DFT results

r²SCAN with HSE06 band edges run on BiRuSe [P21/c], F on Se's site finished: (+/-) CTL above the VBM = 0.69 eV, (+/-) CTL below the CBM = 0.26 eV
r²SCAN with HSE06 band edges run on spinel MgY2S4 [Fd-3m, #227], lithium-for-magnesium substitution (remark: further charges may be stable) finished: (3+/-) CTL above the VBM = 0.32 eV, (3+/-) CTL below the CBM = 2.47 eV
HSE06 hybrid DFT run on BiSiTe3 [P-31m], interstitial H finished: (+/-) CTL above the VBM = 0.42 eV, (+/-) CTL below the CBM = 0.75 eV
r²SCAN+rVV10 with HSE06 band edges run on As2Se2S [C2/m, #12], sulfur vacancy (remark: further charges may be stable; From another starting structure this defect rearranged the whole cell, so a lower form exists, its energies are upper limits, and its levels may be wrong) finished: (2+/0) CTL above the VBM = 0.38 eV, (2+/0) CTL below the CBM = 0.73 eV